{"formula": "monoclinic MoO2(010)/cubic NaBr(100)", "xc": "r2SCAN+rVV10", "remark": "this method failed a lab check: work of separation", "work per unit area to separate the interface into two free surfaces [J/m2]": 0.386}
{"formula": "Rh(111) in contact with LaAlO3(10−10)", "xc": "r2SCAN+rVV10", "remark": "this method failed a lab check: a work of adhesion's change between two substrates", "reversible work per unit area to separate the interface into two free surfaces [J/m2]": 1.35, "W_adh (upper limit 2 × metal surface energy) [J/m2]": 1.35, "Young's contact angle [deg]": 120}
{"formula": "cubic LaBi(100)/cubic Au(100)", "xc": "r2SCAN+rVV10", "work per unit area to separate the interface into two free surfaces [J/m2]": 1.74, "shortest nearest-neighbour distance across the interface [Å]": 2.87, "work function of LaBi minus that of Au [eV]": -1.34}
{"formula": "Pm-3m LaMg(100) on P4/mbm Hf3Ge2(111)", "xc": "r2SCAN+rVV10", "work per unit area to separate the interface into two free surfaces [J/m2]": 2.34, "shortest nearest-neighbour distance across the interface [Å]": 2.78, "work function of LaMg minus that of Hf3Ge2 [eV]": -1.86}